ZnBe3Te4 (P-43m) by Slack's formula on r2SCAN's elastic constants → lattice thermal conductivity estimated with the Slack equation at room temperature 7.9 W m⁻¹ K⁻¹